Simulation summary

formula & symmetry & case & theory & remark & result \\
\hline
K$_{4}$ZnAs$_{2}$ & R$\bar{3}$m & lithium-on-zinc substitution, growth conditions giving the lowest defect formation energy & r2SCAN+rVV10 with HSE06 band edges & further charges may be stable & formation energy with Fermi level at valence band top (charge 0) 0.58 eV; formation energy with Fermi level at valence band top (charge -1) 1.59 eV \\
Nb$_2$SiTe$_4$ & #10 & - & r2SCAN+rVV10 & - & energy of formation -0.5 eV per atom \\